First-principles data

At the PBEsol+DMFT at 600 K with a fixed double counting level, VMnC in Pna21 (double counting: fixed, bands: pbesol, kelvin: 600) shows a share of the density of states projected onto magnetic ions at the poorer gap edge in dynamical mean-field theory (0 if there is no gap or a wide band sets it) of 0.00 %.
At the r2SCAN+DMFT at 600 K with a fixed double counting level, Li3Pd2Ga4 in P-3m1 shows a share of the density of states projected onto magnetic ions at the poorer gap edge in dynamical mean-field theory (0 if there is no gap or a wide band sets it) of 0.00 %.
At the PBEsol+DMFT at 600 K with a fixed double counting level, Ti2Nb3Fe10Sn5 in I4/mmm shows a share of the density of states projected onto magnetic ions at the poorer gap edge in dynamical mean-field theory (0 if there is no gap or a wide band sets it) of 0.00 %.
At the r2SCAN+DMFT at 600 K with a fixed double counting level, C15 TiCo2 in Fd-3m shows a share of the density of states projected onto magnetic ions at the poorer gap edge in dynamical mean-field theory (0 if there is no gap or a wide band sets it) of 0.00 %.
At the r2SCAN+DMFT at 600 K with a fixed double counting level, TiVW2 in Fm-3m shows a share of the density of states projected onto magnetic ions at the poorer gap edge in dynamical mean-field theory (0 if there is no gap or a wide band sets it) of 0.00 %.
At the r2SCAN+DMFT at 600 K with a fixed double counting level, 2H-niobium diselenide shows a share of the density of states projected onto magnetic ions at the poorer gap edge in dynamical mean-field theory (0 if there is no gap or a wide band sets it) of 0.00 %.
At the r2SCAN+DMFT at 600 K with a fixed double counting level, MoMn in Cmme (double counting: fixed, bands: r2scan, kelvin: 600) shows a share of the density of states projected onto magnetic ions at the poorer gap edge in dynamical mean-field theory (0 if there is no gap or a wide band sets it) of 0.00 %.
According to PBEsol+DMFT at 600 K with a fixed double counting, Cu6NiAl7Te14 in P-4m2 (double counting: fixed, bands: pbesol, kelvin: 600) has a share of the density of states projected onto magnetic ions at the poorer gap edge in dynamical mean-field theory (0 if there is no gap or a wide band sets it) of 3 %.
At the r2SCAN+DMFT at 600 K with a fixed double counting level, CrCoAl2 in P4/mmm (double counting: fixed, bands: r2scan, kelvin: 600) shows a share of the density of states projected onto magnetic ions at the poorer gap edge in dynamical mean-field theory (0 if there is no gap or a wide band sets it) of 0.00 %.
At the r2SCAN+DMFT at 600 K with a fixed double counting level, Mn2FeGa in Imm2 shows a share of the density of states projected onto magnetic ions at the poorer gap edge in dynamical mean-field theory (0 if there is no gap or a wide band sets it) of 0.00 % and a DMFT lasting moment m averaged over the Mn sites of 2.56 μ_B.
According to PBEsol+DMFT at 600 K with a fixed double counting, Mn5Al in P-3m1 (double counting: fixed, bands: pbesol, kelvin: 600) has a share of the density of states projected onto magnetic ions at the poorer gap edge in dynamical mean-field theory (0 if there is no gap or a wide band sets it) of 0.00 % and a DMFT lasting moment m averaged over the Mn sites of 3.18 μ_B.
According to PBEsol+DMFT at 600 K with a fixed double counting, Fe2NiCu in P4/mmm (double counting: fixed, bands: pbesol, kelvin: 600) has a share of the density of states projected onto magnetic ions at the poorer gap edge in dynamical mean-field theory (0 if there is no gap or a wide band sets it) of 0.00 % and a DMFT lasting moment m averaged over the Fe sites of 2.19 μ_B.
At the r2SCAN+DMFT at 600 K with a fixed double counting level, Co6NiPd in Fm-3m (double counting: fixed, bands: r2scan, kelvin: 600) shows a share of the density of states projected onto magnetic ions at the poorer gap edge in dynamical mean-field theory (0 if there is no gap or a wide band sets it) of 0.00 %.
At the r2SCAN+DMFT at 600 K with a fixed double counting level, HfNbC2 in R-3m shows a share of the density of states projected onto magnetic ions at the poorer gap edge in dynamical mean-field theory (0 if there is no gap or a wide band sets it) of 0.00 %.
At the r2SCAN+DMFT at 600 K with a fixed double counting level, Co21Ga2B6 in Fm-3m shows a share of the density of states projected onto magnetic ions at the poorer gap edge in dynamical mean-field theory (0 if there is no gap or a wide band sets it) of 0.00 % and a DMFT lasting moment m averaged over the Co sites of 0.32 μ_B.
At the PBEsol+DMFT at 600 K with U = 4.7 eV and a fixed double counting level, Cr3Ni3C in Fd-3m (u: 4.7, double counting: fixed, bands: pbesol, kelvin: 600) shows a share of the density of states projected onto magnetic ions at the poorer gap edge in dynamical mean-field theory (0 if there is no gap or a wide band sets it) of 0.00 %.